| Formula | Space group | Theory | Result |
|---|---|---|---|
| Sc$_{4}$As$_{2}$PSe | P4/mmm | MS-PBEl | volume of the conventional unit cell 163.0 Å³; number of atoms in the cell 8; volume per atom 20.37 Å³ |
| AlNbO$_{4}$ | Pnc2 | TM | cell volume 121.1 Å³; number of atoms in the cell 12; volume per atom 10.09 Å³ |